First-principles data

crystal; symmetry; method; result
Cs2CdSnBr5Cl; Amm2; SevenNet-0 (machine-learned potential); volume of the conventional unit cell (Z = 2) 747.0 Å³
BaNa2GeSSe3; P1; r²SCAN; "volume of the conventional unit cell 417.9 Å³; number of formula units Z 2"
MnFeIr2Co2Ga2; P-4m2; PET-OMat-S (machine-learned potential); "volume of the conventional unit cell (Z = 1) 103.8 Å³; volume per atom 12.97 Å³"
LaPt4CuAlGa; P2/m; r²SCAN; volume of the conventional unit cell (Z = 2) 278.5 Å³
HZO; Pc; GGA-PBEsol; "volume of the conventional unit cell 137.6 Å³; number of atoms in the cell 12"
SmNpO4; R-3m; r²SCAN; "volume of the conventional unit cell (hexagonal axes) 236.7 Å³; number of atoms in the cell 18"
Y18MnMo5O36; P-3; r2SCAN+U; "volume of the conventional unit cell 852.6 Å³; number of atoms in the cell 60"
Na4NiOF4; P4/nmm; r2SCAN+U; "volume of the conventional unit cell 225.4 Å³; number of formula units Z 2"
mercury(II) bromide iodide; Cmc2_1; r2SCAN+rVV10; "volume of the conventional unit cell 427.8 Å³; number of atoms in the cell 12; volume per atom 35.65 Å³"
TiPtGe; P-6m2; PET-OMat-S (machine-learned potential); "volume of the conventional unit cell 46.80 Å³; number of atoms in the cell 3"
NaCu4O(PO4)2Cl; P2_1/c; r2SCAN+U; volume of the conventional unit cell (Z = 4) 840.5 Å³
Fr2HCl; R-3m; r²SCAN; "volume of the conventional unit cell (hexagonal axes) 483.8 Å³; number of atoms in the cell 12; volume per atom 40.32 Å³"